Within r2SCAN+rVV10, Sr₃P in R3̄m, rhombohedral is found to have a spectral reflectance R(λ) at 450 nm of 18 %, a spectral reflectance R(λ) at 550 nm of 29 %, a spectral reflectance R(λ) at 633 nm of 28 % and a spectral reflectance R(λ) at 650 nm of 31 %. V₃Ga₂N in P4₁32, cubic was studied in DFT-r2SCAN, where its spectral reflectance R(λ) at 450 nm equals 44 %, its spectral reflectance R(λ) at 550 nm equals 50 %, its spectral reflectance R(λ) at 633 nm equals 52 % and its spectral reflectance R(λ) at 650 nm equals 52 %. Within DFT-r2SCAN, Hf₄TaN₄ in I4/m, tetragonal is found to have a spectral reflectance R(λ) at 450 nm of 56 %, a spectral reflectance R(λ) at 550 nm of 62 %, a spectral reflectance R(λ) at 633 nm of 60 % and a spectral reflectance R(λ) at 650 nm of 60 %. Within DFT-r2SCAN, Y₂AgAu₃Al₄ in P4̄m2, tetragonal is found to have a spectral reflectance R(λ) at 450 nm of 45 %, a spectral reflectance R(λ) at 550 nm of 43 %, a spectral reflectance R(λ) at 633 nm of 57 % and a spectral reflectance R(λ) at 650 nm of 58 %. Within DFT-r2SCAN, ordered Hf₀.₅Ti₁.₅Mn in P4/mmm, tetragonal is found to have a spectral reflectance R(λ) at 450 nm of 43 %, a spectral reflectance R(λ) at 550 nm of 43 %, a spectral reflectance R(λ) at 633 nm of 49 % and a spectral reflectance R(λ) at 650 nm of 50 %. Within DFT-r2SCAN, MoPt2Ge2Si in Pmc21 is found to have a spectral reflectance R(λ) at 450 nm of 46 %, a spectral reflectance R(λ) at 550 nm of 47 %, a spectral reflectance R(λ) at 633 nm of 48 % and a spectral reflectance R(λ) at 650 nm of 48 %. Ca₂PaIr₂ in C2/c, monoclinic was studied in DFT-r2SCAN, where its spectral reflectance R(λ) at 450 nm equals 46 %, its spectral reflectance R(λ) at 550 nm equals 48 %, its spectral reflectance R(λ) at 633 nm equals 48 % and its spectral reflectance R(λ) at 650 nm equals 48 %. Within DFT-r2SCAN, BaCePt₂As₂ in P3̄m1, trigonal is found to have a spectral reflectance R(λ) at 450 nm of 34 %, a spectral reflectance R(λ) at 550 nm of 40 %, a spectral reflectance R(λ) at 633 nm of 42 % and a spectral reflectance R(λ) at 650 nm of 42 %.